Au₂NiSn (P4/mmm, No. 123); HSE06 hybrid DFT; conventional cell volume 69.62 Å³; number of formula units Z 1
CaVO₃ (C2/c, No. 15); r2SCAN+U; volume of the unit cell (Z = 4) 215.2 Å³